Computed values

crystal, space group, theory, result
Zr3P2Te, R-3m, r²SCAN, mass density 6.25 g/cm^3; energy above the convex hull of competing phases 30 meV/atom; cohesive energy 5.76 eV per atom; total DOS at the Fermi energy 0.40 per eV per atom
RaAg₂Tl, "Pmma, No. 51", r²SCAN, mass density 9.20 g/cm^3; energy above the convex hull of competing phases 31 meV/atom; cohesive energy 2.54 eV per atom; total DOS at the Fermi energy 0.50 per eV per atom
Ba3Pt2Zn2As4, P-3m1, r2SCAN+rVV10, mass density 7.49 g/cm^3; energy above the convex hull of competing phases 39 meV/atom; cohesive energy 4.11 eV per atom; total DOS at the Fermi energy 0.46 per eV per atom
Cs2CuVS4, Fddd, r2SCAN+rVV10, mass density 3.69 g/cm^3; energy above the convex hull of competing phases -23 meV/atom; cohesive energy 4.12 eV per atom